Computed values

compound; symmetry; theory; result
Ru₃GaGe₂; P6₃/mmc, #194; PBEsol; "unit-cell volume 197.3 Å³; number of formula units Z 2"
B2 ScRu; Pm3̄m, #221; PET-MAD-S 1.6 (machine-learned potential); cell volume (2 atoms) 32.62 Å³